Computed values

| formula | space group | functional | result |
|---|---|---|---|
| hexagonal SnMg4C2Sb | P-6m2, No. 187 | LDA | unit cell volume 138.0 Å³; number of formula units Z 1 |
| rhombohedral Co7Ti6 | R-3m, No. 166 | MEAM (force field) | unit cell volume (hexagonal axes) 502.1 Å³; number of formula units Z 3 |
| SnSiO4 | Cmmm | rigid-ion Morse (force field) | cell volume V 121.0 Å³; number of formula units Z 2 |
| tetragonal Al2ScYN4 | P4/mmm, No. 123 | rVV10 | cell volume (Z = 1) 91.51 Å³; volume per atom 11.44 Å³ |
| monoclinic In4SbAlAs5P | Cm, No. 8 | PET-OMat-S (machine-learned potential) | cell volume 690.9 Å³; number of atoms in the cell 24 |
| trigonal V4BaSb2O16 | P-3, No. 147 | r²SCAN+rVV10 | unit cell volume 334.9 Å³; number of atoms in the cell 23 |
| cubic NiRbCsF6 | F-43m, No. 216 | MACE-MPA-0 (machine-learned potential) | cell volume V 700.7 Å³; number of formula units Z 4 |
| tetragonal B2AlAs3 | I-4m2, No. 119 | rSCAN | unit cell volume (Z = 2) 198.4 Å³ |